Simulation summary

| formula | symmetry | functional | net magnetic moment [μB per formula unit] |
|---|---|---|---|
| BaLa2Mn2O7 | I4/mmm | r²SCAN+U | 8.00 |
| SnMo(PO4)2 | C2/m | r²SCAN+U | 0.00 |